| formula | symmetry | functional | result |
|---|---|---|---|
| MoP₂O₈ | P2₁2₁2 | r2SCAN+rVV10 | distance to the convex hull 0.0 meV/atom; E_coh per atom 5.48 eV atom⁻¹; density 3.49 g/cm³ |
| CuNiCoFeO₄ | Pm | r2SCAN+U | formation energy per atom -1.23 eV atom⁻¹ |
| TaNb₂W₂ | Cmcm | DFT (r2SCAN) | bulk elastic modulus 230 GPa |
| Mn3Al2Si3O12 | Ia-3d | DFT (r2SCAN) | elastic tensor component C66 92.5 GPa |